{"compound": "V12IrAl3", "space_group": "Pmmm", "method": "r2SCAN", "magnetic moment [μB per formula unit]": 0.00}